First-principles data

| crystal | symmetry | functional | unit cell volume [Å³] | number of formula units Z |
|---|---|---|---|---|
| GaZr2MoN5 | P1 | r2SCAN | 442.4 | 4 |